DFT results

formula	symmetry	functional	CIE 1976 lightness	CIELAB a*	colour coordinate b*	chroma in the CIE L*a*b* colour space
CoRh$_{2}$Ga$_{3}$	P4/mmm	r2SCAN	74	0.00	-1	1